Hf2FeRh (Fm-3m); r²SCAN; nearest neighbours (Hf–Fe): 2.78 Å; nearest neighbours (Hf–Rh): 2.78 Å
Rh2CdPb3 (Fmmm); HSE; lowest optical phonon at the zone centre (negative if imaginary): -49.07 cm⁻¹
BaGa2Ge2O8 (P21/c); revPBE+D3; theoretical band gap: 3.42 eV
FeGaAl (I4mm); r²SCAN; formation energy: -0.12 eV/atom
BaCu2S2 (I41/amd); r²SCAN; hole mass (in the ab plane): 0.78 m_e; hole mass (along c): 13 m_e
Co2O(PO4) (C2/c); r2SCAN+U; largest atomic moment: 2.93 μB; magnetisation: 0.00 T; lead of parallel spins over the best other order: -116 meV per magnetic atom
LiInCl2 (Ima2); HSE; theoretical band gap: 2.69 eV
HfZr2In (P4/mmm); r²SCAN; electrons per atom (filled shells, Hf 5d): 2.9; band centre from the Fermi level (filled shells, Hf 5d): -1.48 eV; electrons per atom (filled shells, Zr 4d): 3.1; band centre from the Fermi level (filled shells, Zr 4d): -1.45 eV; electrons per atom (filled shells, In 5s): 1.1; band centre from the Fermi level (filled shells, In 5s): -6.04 eV
FeN2 (Pnnm); HSE; density of states within about 0.4 eV of the Fermi level: 0.166 states/eV per atom
AlGaPBi (Cc); rev-vdW-DF2 (remark: doubtful: it includes the strain energy of another functional's geometry); energy of mixing from Al2PBi and Ga2PBi in the I-42d structure: 2.765 meV/atom
Ge5C (P-6m2), on the lattice of Si5C; PET-OMAD-S (machine-learned potential); lowest optical phonon at the zone centre (negative if imaginary): 20.08 cm⁻¹
tetragonal TiAl (101)/tetragonal TaP (001) interface; r2SCAN+rVV10; shortest distance across: 2.62 Å; contact potential: -0.143 eV
Mg2Mo3O8 (P63mc); r2SCAN+U; bulk modulus: 179 GPa
HfNbMo2 (P4/mmm); PET-OMAD-S (machine-learned potential); lowest optical phonon at the zone centre (negative if imaginary): 98.57 cm⁻¹
Hf4C3 (C2/m); r2SCAN+rVV10, from the optical spectrum; plasma energy of the free electrons: 3.94 eV
Ti4GaGe3Sb3Te (P-4m2); GGA-PBEsol; volume: 18.4 Å³/atom